Calculated properties

We ran r²SCAN on HgMg2S3 [Fdd2] and found that its average on-site force constant of Mg is 111 N/m, its average on-site force constant of Hg is 70 N/m and its average on-site force constant of S is 123 N/m.